Calculated properties

We ran r²SCAN+rVV10 with HSE06 band edges on the Ag(001)–BaSO4(001) interface and found that its electron barrier is 3.79 eV.
When Cu on Ge is measured, the Schottky barrier for electrons is 0.52 eV (300 K). When Cu on Ge(111) is calculated with r²SCAN with HSE06 band edges, the electron barrier is 0.56 eV and the hole barrier is 0.09 eV.